First-principles data

C18H15BrF3NO (P1, #1) was studied in r2SCAN+rVV10, where its formation energy equals -0.3 eV per atom.
Cu2HgSnSe2Te2 (Fmm2, #42) was studied in LAK (remark: doubtful: it includes the strain energy of another functional's geometry), where its formation energy equals -0.2 eV per atom.
MgHg2 (I4/mmm, #139) was studied in r²SCAN, where its formation energy equals -0.1 eV per atom. Measurements on it find a formation enthalpy of -60.5 kJ/mol (298 K, Knudsen effusion mass spectrometry).
GaCr2Ti2S8 (Imm2, #44) was studied in r²SCAN, where its formation energy equals -1.2 eV per atom.
Within r²SCAN, SrAlGe3 (I4mm, #107) is found to have a formation energy of -0.3 eV per atom.
SrPdCuAs2 (I-4m2) was studied in r²SCAN, where its formation energy equals -0.7 eV per atom.
AgAlPbO4 (I-4, #82) was studied in r²SCAN, where its formation energy equals -1.5 eV per atom.
Within r²SCAN, Ba2CuRhO6 (C2/m, #12) is found to have a formation energy of -1.7 eV per atom.
Within r²SCAN, KBaHg6 (P-6m2, #187) is found to have a formation energy of -0.4 eV per atom.
Within GGA-PBEsol, La2Rh6B (Fm-3m) is found to have a formation energy of -0.6 eV per atom.
Within r²SCAN, La2Rh3IrGa4 (P-4m2, #115) is found to have a formation energy of -0.9 eV per atom.
Within r²SCAN, PbRu2O6 (P-31m, #162) is found to have a formation energy of -1.2 eV per atom.
ZrVW (Imma, #74) was studied in r²SCAN, where its formation energy equals -0.1 eV per atom.
Within r2SCAN+rVV10, Ag2HgIn (Pmmn, #59) is found to have a formation energy of 0.0 eV per atom.
NaRb2TlBr6 (R-3) was studied in r²SCAN, where its formation energy equals -1.5 eV per atom.
PdTeS (C2/m, #12) was studied in r²SCAN, where its formation energy equals -0.3 eV per atom.
olivine Mg2GeO4 was studied in r²SCAN, where its formation energy equals -2.5 eV per atom.
Within r2SCAN+rVV10, C10H12Br4CoN2 (P-1) is found to have a formation energy of -0.2 eV per atom.
Zn23Be8PdTe32 (C2, #5) was studied in HSEsol, where its formation energy equals -0.5 eV per atom.
Co2Cu2In2BiSb (P1, #1) (P1-type order, 50% pairs of dissimilar atoms) was studied in SevenNet-l3i5 (machine-learned potential), where its formation energy equals 0.1 eV per atom.
Within optB88-vdW, TiTa2Sb (P42/mmc, #131) (remark: doubtful: it includes the strain energy of another functional's geometry) is found to have a formation energy of -0.1 eV per atom.
Within r²SCAN, Ti4CSb2P (P-3m1, #164) is found to have a formation energy of -0.8 eV per atom.
Na2SrSe2 (P-3m1, #164) was studied in HSE06, where its formation energy equals -1.6 eV per atom.
CuCdGaTe3 (Cm, #8) was studied in LDA (remark: doubtful: it includes the strain energy of another functional's geometry), where its formation energy equals -0.3 eV per atom.
Ca4Hg3Sb (I4/mmm, #139) was studied in r²SCAN, where its formation energy equals -0.8 eV per atom.
Within r²SCAN, Np3As4 (I-43d, #220) is found to have a formation energy of -1.2 eV per atom.
LaMnNi4 (Cmmm, #65) was studied in r²SCAN, where its formation energy equals -0.3 eV per atom. When LaMnNi4 (P6/mmm) is measured, the formation enthalpy is -0.2313 eV/atom (298 K).
Within r²SCAN, Ga2Sb2NP3 (P3m1, #156) is found to have a formation energy of 0.1 eV per atom.
Hf8NiAg3 (P4/mmm, #123) was studied in PET-OMat-S (machine-learned potential), where its formation energy equals -0.2 eV per atom.
Au4Ge3P5 (Pc, #7) was studied in r²SCAN, where its formation energy equals -0.2 eV per atom.
Within r²SCAN, KNO3 phase IV (Pnma, #62) is found to have a formation energy of -1.1 eV per atom. In experiments on it, the formation enthalpy is -117.76 kcal/mol (niter, 298 K).
Within r²SCAN, Nb2V4Ga3N3 (C2/c, #15) is found to have a formation energy of -0.8 eV per atom.